Calculated properties

NaHoS₂ (10-14)/Ge (100) by r²SCAN+rVV10 with HSE06 band edges (remark: 4f levels left out) => hole barrier from NaHoS₂ into Ge -2.59 eV, electron barrier from Ge into NaHoS₂ -0.153 eV
InAs (110)/CsH (100) by r²SCAN+rVV10 with HSE06 band edges => hole barrier from InAs into CsH 0.36 eV, electron barrier from CsH into InAs -2.57 eV
CdGeAs₂ (110)/AlInP₂ (112) [zincblende (110)] by HSE06 (remark: not checked against measurements) => hole barrier from CdGeAs₂ into AlInP₂ 0.67 eV, electron barrier from AlInP₂ into CdGeAs₂ -1.06 eV
BaNiO₃ (10-10)/LaCrO₃ (110) by r²SCAN+rVV10 with HSE06 band edges => hole barrier from BaNiO₃ into LaCrO₃ -0.73 eV, electron barrier from LaCrO₃ into BaNiO₃ -1.94 eV
YInO₃ (10-10)/KN₃ (001) by r²SCAN+rVV10 with HSE06 band edges => hole barrier from YInO₃ into KN₃ -0.480 eV, electron barrier from KN₃ into YInO₃ -2.43 eV
MoSe₂ (0001)/CaI₂ (0001) by r²SCAN+rVV10 with HSE06 band edges => hole barrier from MoSe₂ into CaI₂ 1.41 eV, electron barrier from CaI₂ into MoSe₂ -1.47 eV
CuInS₂ (110)/LaTaO₄ (100) by r²SCAN+rVV10 with HSE06 band edges => hole barrier from CuInS₂ into LaTaO₄ 2.88 eV, electron barrier from LaTaO₄ into CuInS₂ -0.930 eV
BaSnF₆ (10-10)/Sr₃GeO (010) by r²SCAN+rVV10 with HSE06 band edges => hole barrier from BaSnF₆ into Sr₃GeO -6.46 eV, electron barrier from Sr₃GeO into BaSnF₆ 0.63 eV
I-4 Cu2ZnSnSe4(100) on Fd-3m ZnCr2O4(100) by r²SCAN+rVV10 with HSE06 band edges => hole barrier from Cu₂ZnSnSe₄ into ZnCr₂O₄ 1.80 eV, electron barrier from ZnCr₂O₄ into Cu₂ZnSnSe₄ -1.70 eV
Fm-3m Cs2TeBr6(111) on P63/mmc BN(0001) by r²SCAN+rVV10 with HSE06 band edges => hole barrier from Cs₂TeBr₆ into BN 0.56 eV, electron barrier from BN into Cs₂TeBr₆ -2.52 eV
BeO (11-20)/InAs (110) by r²SCAN+rVV10 with HSE06 band edges => hole barrier from BeO into InAs -3.34 eV, electron barrier from InAs into BeO 5.97 eV
OsAl₂ (001)/Hg₃S₂Cl₂ (100) by r²SCAN+rVV10 with HSE06 band edges => hole barrier from OsAl₂ into Hg₃S₂Cl₂ 2.29 eV, electron barrier from Hg₃S₂Cl₂ into OsAl₂ 0.244 eV
Pm-3m PbTiO3(110) on Pnma LaGaO3(100) by r²SCAN+rVV10 with HSE06 band edges => hole barrier from PbTiO₃ into LaGaO₃ 0.917 eV, electron barrier from LaGaO₃ into PbTiO₃ -1.88 eV
TlAsS₂ (001)/InN (11-20) by r²SCAN+rVV10 with HSE06 band edges => hole barrier from TlAsS₂ into InN 0.551 eV, electron barrier from InN into TlAsS₂ 2.02 eV